DFT results

r2SCAN meta-GGA run on Li3AlGa2S3Se3 in Cm finished: unit cell volume (Z = 2) = 425.0 Å³, volume per atom = 17.71 Å³
r2SCAN meta-GGA run on LaTaCuSi in C2/m finished: unit cell volume = 314.9 Å³, number of atoms in the cell = 16
DFT (PBEsol) run on MnCo2Sn3 in Cmmm finished: unit cell volume (12 atoms) = 204.4 Å³
N12 run on Mn2RuC6N6 in P-31m (remark: not the ground state) finished: unit cell volume = 205.6 Å³, number of atoms in the cell = 15
DFT (PBEsol) run on NaLaPt10 in P6/mmm finished: unit cell volume = 214.9 Å³, number of formula units Z = 1
r2SCAN+rVV10 run on InOCl (indium oxide chloride) in P4/nmm finished: unit cell volume (Z = 2) = 137.5 Å³
r2SCAN meta-GGA run on Sn3Sb2Te2 in R-3m finished: unit cell volume (hexagonal axes, Z = 3) = 638.8 Å³, volume per atom = 30.42 Å³
PET-OMat-S+D3(BJ) (machine-learned potential) run on Sb4S3Te3 in C2/m finished: unit cell volume = 566.6 Å³, number of formula units Z = 2
r2SCAN meta-GGA run on SrAg2GaSn in Imm2 finished: unit cell volume (10 atoms) = 235.2 Å³, volume per atom = 23.52 Å³
optB86b-vdW run on Sr2IrPtGe6 in Amm2 finished: unit cell volume (Z = 2) = 415.7 Å³
r2SCAN meta-GGA run on C (carbon) in Fd-3m finished: unit cell volume = 45.16 Å³, number of atoms in the cell = 8, volume per atom = 5.645 Å³
PET-OMat-S (machine-learned potential) run on Ca2Pt2In in Immm finished: unit cell volume = 231.4 Å³, number of atoms in the cell = 10, volume per atom = 23.14 Å³